{"compound": "Hf3VC4", "space_group": "Pm-3m", "method": "r²SCAN", "conventional cell volume [Å³]": 93.50, "number of atoms in the cell": 8}
{"compound": "In3P2Sb", "space_group": "Cm", "method": "r²SCAN", "conventional cell volume (Z = 4) [Å³]": 689.5}
{"compound": "GaAl2NAs2", "space_group": "Cm", "method": "r²SCAN", "conventional cell volume [Å³]": 225.1, "number of atoms in the cell": 12}
{"compound": "Ba3Be3As2PH3", "space_group": "R3", "method": "r²SCAN", "conventional cell volume (hexagonal axes) [Å³]": 653.6, "number of formula units Z": 3, "volume per atom [Å³]": 18.15}
{"compound": "InGa2AlSe4", "space_group": "P3m1", "method": "PBE+D3(BJ)", "conventional cell volume [Å³]": 410.4, "number of atoms in the cell": 16}
{"compound": "KNb3C2S2", "space_group": "P63/mmc", "method": "r²SCAN", "conventional cell volume [Å³]": 248.8, "number of formula units Z": 2}
{"compound": "BaSrBi2O6", "space_group": "Cm", "method": "r²SCAN", "conventional cell volume [Å³]": 323.1, "number of formula units Z": 2}
{"compound": "Cu3VS3Se", "space_group": "R3m", "method": "vdW-DF3-opt1", "conventional cell volume (hexagonal axes) [Å³]": 460.6, "number of atoms in the cell": 24}
{"compound": "Mg2Zn3O5", "space_group": "R-3m", "method": "LDA", "conventional cell volume (hexagonal axes) [Å³]": 276.5, "number of formula units Z": 3}
{"compound": "Na8Ba4Mg3Zn(PO4)8", "space_group": "P-1", "method": "r²SCAN", "conventional cell volume [Å³]": 678.7, "number of atoms in the cell": 56}
{"compound": "CoRhF6", "space_group": "C2", "method": "r2SCAN+U", "conventional cell volume [Å³]": 188.2, "number of formula units Z": 2}
{"compound": "HgBe3O4", "space_group": "P1", "method": "r2SCAN+rVV10", "conventional cell volume [Å³]": 741.6, "number of atoms in the cell": 80}
{"compound": "Ta4CuNiAl4", "space_group": "Amm2", "method": "r²SCAN", "conventional cell volume [Å³]": 304.3, "number of formula units Z": 2}
{"compound": "K2AgPO4", "space_group": "I-42m", "method": "r²SCAN", "conventional cell volume [Å³]": 265.8, "number of formula units Z": 2, "volume per atom [Å³]": 16.62}
{"compound": "LiVMoO6", "space_group": "Cm", "method": "r²SCAN", "conventional cell volume (18 atoms) [Å³]": 209.3}
{"compound": "ordered K0.5Li0.5Br", "space_group": "Fd-3m", "method": "r2SCAN+rVV10", "conventional cell volume [Å³]": 1738, "number of atoms in the cell": 64, "volume per atom [Å³]": 27.15}